Calculated properties

We ran r²SCAN on francium sodium lithium telluride (Fr₄Na₃LiTe₄) [I4̄2m] and found that its volume of the unit cell is 974.5 Å³ and its number of formula units Z is 2.
We ran MACE-MPA-0 (machine-learned potential) on gadolinium niobium oxide (GdNbO₄) [I4₁/amd] and found that its unit cell volume (Z = 4) is 373.3 Å³.
When L12 ZnPt₃ is calculated with DFT-LDA, the unit cell volume (4 atoms) is 57.34 Å³.
We ran r2SCAN+SOC on Au3Ag4 [Immm] and found that its volume of the unit cell (Z = 2) is 241.6 Å³.
When cerium nickel silicide (Ce₃NiSi₃) [Imm2] is calculated with r²SCAN, the unit cell volume is 308.6 Å³ and the number of atoms in the cell is 14.
We ran GGA-PBEsol on Ti2Sn [P63/mmc] and found that its cell volume is 106.2 Å³ and its number of formula units Z is 2.
When In2PbBr6 [R3] is calculated with rVV10, the unit-cell volume (hexagonal axes) is 959.8 Å³ and the number of formula units Z is 3.
We ran HSEsol on A-type Pr₂O₃ and found that its volume of the conventional unit cell (Z = 1) is 77.50 Å³.
We ran HSE on cadmium zinc selenide (Cd₃ZnSe₄) [I4̄2m] and found that its unit cell volume is 438.6 Å³ and its number of formula units Z is 2.
When SrBi₂ intermetallic [Cmcm] is calculated with BLYP, the volume of the unit cell (Z = 4) is 449.6 Å³ and the volume per atom is 37.47 Å³.
We ran r2SCAN+rVV10 on thallium gallium sulfide (Tl₅GaS₄) [Pmmn] and found that its unit cell volume (20 atoms) is 578.8 Å³.
We ran r²SCAN on WNi₂Al intermetallic [Fm3̄m] and found that its unit cell volume (Z = 4) is 201.6 Å³.